Simulation summary

Crystal & Symmetry & System & experiment & Method & Remark & Result \\
\hline
Zr13Ni3Cu17Al & P1 & - & - & r2SCAN meta-GGA & - & rms Fermi velocity 1.30 10⁵ m/s \\
YGaS & P4/nmm & - & - & r2SCAN+rVV10 & - & E$_{form}$ -1.47 eV atom⁻¹ \\
SrIr2O6 & P21/m & - & - & DFT (PBE) & - & density 7.66 g/cm3; formation energy ΔE$_{cp}$ relative to the most competing phases -3 meV per atom; cohesive energy E$_{c}$ 5.14 eV atom⁻¹; density of states at the Fermi level 0.57 per eV per atom \\
CeRhZn & Pnma & - & - & DFT (PBE) & - & V/N 19.5 Å^3/atom \\
HfNbS$_{4}$ & - & two-dimensional structure, +1% biaxial strain in its plane & - & DFT (PBEsol) & - & work function φ 5.39 eV \\
CaB2C6 & P6/mmm & - & - & r2SCAN+rVV10 & - & transparency bandwidth above the lowest plasmon energy 0.00 eV; spectral width of the hyperbolic region 1.03 eV; CIELAB chroma 5; lightness in CIE L*a*b* colour space 76; CIE a* -1; b* component in CIE L*a*b* color space -5 \\
Zr6MoTe2 & P-62m & - & - & r2SCAN meta-GGA & - & density 7.54 g/cm3; formation energy ΔE$_{cp}$ relative to the most competing phases 41 meV per atom; cohesive energy E$_{c}$ 5.41 eV atom⁻¹; density of states at the Fermi level 0.85 per eV per atom \\
scheelite-type NaTcO4 & I41/a & - & - & r2SCAN meta-GGA & - & V/N 13.7 Å^3/atom \\
Mg$_{2}$Ir & I4/mmm & - & - & r2SCAN meta-GGA & - & density 8.08 g/cm3; cohesive energy E$_{c}$ 3.87 eV atom⁻¹; density of states at the Fermi level 0.28 per eV per atom \\
mercury(II) fluoride & Pnma & - & - & r2SCAN+rVV10 & - & net magnetization 0.00 Bohr magnetons per atom \\
ordered Rb$_{0.5}$Na$_{0.5}$Br & P4/mmm & - & - & r2SCAN+D3(BJ) & doubtful: it includes the strain energy of another functional's geometry & enthalpy of mixing ΔH$_{mix}$ from the Fm$\bar{3}$m end members NaBr and RbBr 97.69 meV per atom \\
CaRhZnH & P$\bar{6}$m2 & - & - & DFT (PBEsol) & - & V/N 15.0 Å^3/atom \\
BaGaSnH & P3m1 & - & - & r2SCAN+rVV10 & - & V/N 23.8 Å^3/atom \\
Na$_{4}$SrP$_{2}$ & R$\bar{3}$m & - & - & LAK & - & density 2.44 g/cm3; formation energy ΔE$_{cp}$ relative to the most competing phases 37 meV per atom \\
matlockite-type calcium bromide fluoride & - & - & - & DD-r2SCANH with spin-orbit coupling & - & calculated band gap E$_{g}$ 8.07 eV \\
TaHfC$_{2}$ & P$\bar{3}$m1 & - & - & r2SCAN meta-GGA & - & V/N 12.4 Å^3/atom \\
rock-salt AgCl & Fm-3m & +1.5% uniaxial strain along [110] & unstrained AgCl (Fm-3m): smallest direct gap 5.15 eV (single crystal, direct transition at zone centre) & PBEsol+D3 & - & calculated smallest direct gap 3.107 eV \\
4H-Ag & P63/mmc & - & Ag (Fm-3m): Young's modulus 80 GPa (bulk); Ag (fcc, Fm-3m): shear modulus 30 GPa & r2SCAN meta-GGA & - & density of electronic states g(E) within roughly 0.2 eV on either side of the Fermi level 0.265 states/eV per atom; average electron speed at the Fermi level 14.30 10⁵ m/s; polycrystalline shear modulus in the Voigt-Reuss-Hill approximation 29.91 GPa; VRH Young's modulus 81.82 GPa; c$_{11}$ 145.9 GPa; c$_{12}$ 89.81 GPa \\
LiF & Fm-3m & - & band gap 13.6 eV (direct, at zone centre) & DFT (PBE) & - & calculated band gap E$_{g}$ 9.20 eV \\
Hf3ZrO8 & Amm2 & - & - & DFT (PBE) & - & CBM effective mass 0.92 m_e \\
Tl$_{2}$SnF$_{6}$ & P$\bar{3}$m1 & - & - & DFT (PBE) & - & net magnetization 0.00 Bohr magnetons per atom \\
Cu2SnMoSe6 & R3 & on the lattice of Cu2SnMoS6 & - & DFT (PBE) & - & density of electronic states g(E) within roughly 0.2 eV on either side of the Fermi level 0.406 states/eV per atom \\
ScUS$_{3}$ & Cmcm & - & - & r2SCAN meta-GGA & - & E$_{form}$ -2.10 eV atom⁻¹ \\
TlPb$_{2}$Cl$_{2}$F$_{5}$ & C2/m & - & - & r2SCAN+rVV10 & - & calculated direct gap E$_{g}$^dir 2.28 eV \\